First-principles data

- Ca3PbCl8 (R-3m): r2SCAN+rVV10 shifted to the HSE06 gap direct optical absorption onset E_onset at 1 μm⁻¹ 5.52 eV, calculated optical absorption onset relative to Eg 0.35 eV, direct optical absorption onset E_onset at 10 μm⁻¹ 5.52 eV, α at 589 nm (direct transitions only) 0.00 per μm, ideal solar cell efficiency for a 0.5 μm thick absorber with direct absorption only 0.0 %
- Tl3CuCd2F9 (C2/m): r2SCAN shifted to the HSE06 gap direct optical absorption onset E_onset at 1 μm⁻¹ 4.24 eV, calculated optical absorption onset relative to Eg 0.12 eV, direct optical absorption onset E_onset at 10 μm⁻¹ 6.60 eV, α at 589 nm (direct transitions only) 0.00 per μm, ideal solar cell efficiency for a 0.5 μm thick absorber with direct absorption only 0.0 %
- C13H17NOS (P-1): r2SCAN+rVV10 shifted to the HSE06 gap direct optical absorption onset E_onset at 1 μm⁻¹ 4.16 eV, calculated optical absorption onset relative to Eg 0.16 eV, direct optical absorption onset E_onset at 10 μm⁻¹ 4.39 eV, α at 589 nm (direct transitions only) 0.00 per μm, ideal solar cell efficiency for a 0.5 μm thick absorber with direct absorption only 0.0 %
- LaBTeO5 (Pbca): r2SCAN shifted to the HSE06 gap direct optical absorption onset E_onset at 1 μm⁻¹ 5.42 eV, calculated optical absorption onset relative to Eg 0.06 eV, direct optical absorption onset E_onset at 10 μm⁻¹ 5.80 eV, α at 589 nm (direct transitions only) 0.00 per μm, ideal solar cell efficiency for a 0.5 μm thick absorber with direct absorption only 0.0 %
- beta-HgB4O7: r2SCAN shifted to the HSE06 gap direct optical absorption onset E_onset at 1 μm⁻¹ 3.94 eV, calculated optical absorption onset relative to Eg 0.39 eV, direct optical absorption onset E_onset at 10 μm⁻¹ 4.14 eV, α at 589 nm (direct transitions only) 0.00 per μm, ideal solar cell efficiency for a 0.5 μm thick absorber with direct absorption only 0.1 %
- Er2O2(CN2) (P-3m1): r2SCAN shifted to the HSE06 gap (remark: 4f levels left out) direct optical absorption onset E_onset at 1 μm⁻¹ 6.11 eV, calculated optical absorption onset relative to Eg 0.87 eV, direct optical absorption onset E_onset at 10 μm⁻¹ 6.46 eV, α at 589 nm (direct transitions only) 0.00 per μm, ideal solar cell efficiency for a 0.5 μm thick absorber with direct absorption only 0.0 %
- K3PmSm2O6 (C2/m): r2SCAN shifted to the HSE06 gap (remark: 4f levels left out) direct optical absorption onset E_onset at 1 μm⁻¹ 5.36 eV, calculated optical absorption onset relative to Eg 0.10 eV, direct optical absorption onset E_onset at 10 μm⁻¹ 5.55 eV, α at 589 nm (direct transitions only) 0.00 per μm, ideal solar cell efficiency for a 0.5 μm thick absorber with direct absorption only 0.0 %
- C14H18O6 (P-1): r2SCAN+rVV10 shifted to the HSE06 gap direct optical absorption onset E_onset at 1 μm⁻¹ 4.29 eV, calculated optical absorption onset relative to Eg 0.04 eV, direct optical absorption onset E_onset at 10 μm⁻¹ 4.55 eV, α at 589 nm (direct transitions only) 0.00 per μm, ideal solar cell efficiency for a 0.5 μm thick absorber with direct absorption only 0.0 %
- BaYCl5 (C2/c): r2SCAN+rVV10 shifted to the HSE06 gap direct optical absorption onset E_onset at 1 μm⁻¹ 5.76 eV, calculated optical absorption onset relative to Eg 0.19 eV, direct optical absorption onset E_onset at 10 μm⁻¹ 5.84 eV, α at 589 nm (direct transitions only) 0.00 per μm, ideal solar cell efficiency for a 0.5 μm thick absorber with direct absorption only 0.0 %
- K2VBr4 (Cmmm): r2SCAN+U+rVV10 shifted to the HSE06 gap direct optical absorption onset E_onset at 1 μm⁻¹ 4.44 eV, calculated optical absorption onset relative to Eg 0.52 eV, direct optical absorption onset E_onset at 10 μm⁻¹ 5.96 eV, α at 589 nm (direct transitions only) 0.00 per μm, ideal solar cell efficiency for a 0.5 μm thick absorber with direct absorption only 0.0 %
- MgNiF4 (Cmmm): r2SCAN+U shifted to the HSE06 gap direct optical absorption onset E_onset at 1 μm⁻¹ 6.78 eV, calculated optical absorption onset relative to Eg 0.42 eV, direct optical absorption onset E_onset at 10 μm⁻¹ 6.98 eV, α at 589 nm (direct transitions only) 0.00 per μm, ideal solar cell efficiency for a 0.5 μm thick absorber with direct absorption only 0.0 %
- NaGd3Ti2Sb2O14 (C2/m): r2SCAN shifted to the HSE06 gap direct optical absorption onset E_onset at 1 μm⁻¹ 4.66 eV, calculated optical absorption onset relative to Eg 0.54 eV, direct optical absorption onset E_onset at 10 μm⁻¹ 5.07 eV, α at 589 nm (direct transitions only) 0.00 per μm, ideal solar cell efficiency for a 0.5 μm thick absorber with direct absorption only 0.0 %
- KCaVBr6 (C2/c): r2SCAN+U+rVV10 shifted to the HSE06 gap direct optical absorption onset E_onset at 1 μm⁻¹ 2.88 eV, calculated optical absorption onset relative to Eg 0.20 eV, direct optical absorption onset E_onset at 10 μm⁻¹ 4.79 eV, α at 589 nm (direct transitions only) 0.00 per μm, ideal solar cell efficiency for a 0.5 μm thick absorber with direct absorption only 4.5 %
- C14H10CdN12S2 (P21/c): r2SCAN+rVV10 shifted to the HSE06 gap direct optical absorption onset E_onset at 1 μm⁻¹ 3.67 eV, calculated optical absorption onset relative to Eg 0.43 eV, direct optical absorption onset E_onset at 10 μm⁻¹ 4.41 eV, α at 589 nm (direct transitions only) 0.00 per μm, ideal solar cell efficiency for a 0.5 μm thick absorber with direct absorption only 0.9 %
- LiRhSnO4 (Imma): r2SCAN shifted to the HSE06 gap direct optical absorption onset E_onset at 1 μm⁻¹ 3.82 eV, calculated optical absorption onset relative to Eg 0.43 eV, direct optical absorption onset E_onset at 10 μm⁻¹ 4.09 eV, α at 589 nm (direct transitions only) 0.00 per μm, ideal solar cell efficiency for a 0.5 μm thick absorber with direct absorption only 0.2 %
- CaZn(AsO4)F (C2/c): r2SCAN shifted to the HSE06 gap direct optical absorption onset E_onset at 1 μm⁻¹ 6.06 eV, calculated optical absorption onset relative to Eg 0.73 eV, direct optical absorption onset E_onset at 10 μm⁻¹ 6.68 eV, α at 589 nm (direct transitions only) 0.00 per μm, ideal solar cell efficiency for a 0.5 μm thick absorber with direct absorption only 0.0 %
- Hf2TiO6 (P42/mnm): r2SCAN shifted to the HSE06 gap direct optical absorption onset E_onset at 1 μm⁻¹ 4.73 eV, calculated optical absorption onset relative to Eg 0.42 eV, direct optical absorption onset E_onset at 10 μm⁻¹ 4.90 eV, α at 589 nm (direct transitions only) 0.00 per μm, ideal solar cell efficiency for a 0.5 μm thick absorber with direct absorption only 0.0 %
- RbNaAl2Cl8 (R-3): r2SCAN+rVV10 shifted to the HSE06 gap direct optical absorption onset E_onset at 1 μm⁻¹ 7.12 eV, calculated optical absorption onset relative to Eg 0.19 eV, direct optical absorption onset E_onset at 10 μm⁻¹ 7.83 eV, α at 589 nm (direct transitions only) 0.00 per μm, ideal solar cell efficiency for a 0.5 μm thick absorber with direct absorption only 0.0 %
- ordered Mg0.5Hg0.5Br (R-3m): r2SCAN+rVV10 shifted to the HSE06 gap direct optical absorption onset E_onset at 1 μm⁻¹ 3.07 eV, calculated optical absorption onset relative to Eg 0.47 eV, direct optical absorption onset E_onset at 10 μm⁻¹ 3.07 eV, α at 589 nm (direct transitions only) 0.00 per μm, ideal solar cell efficiency for a 0.5 μm thick absorber with direct absorption only 3.1 %
- Ca[B(OH)4]2 (P-1): r2SCAN+rVV10 shifted to the HSE06 gap direct optical absorption onset E_onset at 1 μm⁻¹ 8.23 eV, calculated optical absorption onset relative to Eg 0.97 eV, direct optical absorption onset E_onset at 10 μm⁻¹ 8.92 eV, α at 589 nm (direct transitions only) 0.00 per μm, ideal solar cell efficiency for a 0.5 μm thick absorber with direct absorption only 0.0 %
- XeF4 (P21/c): r2SCAN+rVV10 shifted to the HSE06 gap direct optical absorption onset E_onset at 1 μm⁻¹ 5.18 eV, calculated optical absorption onset relative to Eg 0.28 eV, direct optical absorption onset E_onset at 10 μm⁻¹ 5.50 eV, α at 589 nm (direct transitions only) 0.00 per μm, ideal solar cell efficiency for a 0.5 μm thick absorber with direct absorption only 0.0 %
- Rb3CaSn2Cl9 (P-3m1): r2SCAN+rVV10 shifted to the HSE06 gap direct optical absorption onset E_onset at 1 μm⁻¹ 3.16 eV, calculated optical absorption onset relative to Eg 0.08 eV, direct optical absorption onset E_onset at 10 μm⁻¹ 3.44 eV, α at 589 nm (direct transitions only) 0.00 per μm, ideal solar cell efficiency for a 0.5 μm thick absorber with direct absorption only 3.1 %
- EuMn(CO3)2 (R-3): r2SCAN+U shifted to the HSE06 gap direct optical absorption onset E_onset at 1 μm⁻¹ 3.19 eV, calculated optical absorption onset relative to Eg 0.14 eV, direct optical absorption onset E_onset at 10 μm⁻¹ 3.30 eV, α at 589 nm (direct transitions only) 0.00 per μm, ideal solar cell efficiency for a 0.5 μm thick absorber with direct absorption only 2.8 %
- Na2GdIO6 (P21/c): r2SCAN shifted to the HSE06 gap direct optical absorption onset E_onset at 1 μm⁻¹ 4.90 eV, calculated optical absorption onset relative to Eg 0.33 eV, direct optical absorption onset E_onset at 10 μm⁻¹ 5.52 eV, α at 589 nm (direct transitions only) 0.00 per μm, ideal solar cell efficiency for a 0.5 μm thick absorber with direct absorption only 0.0 %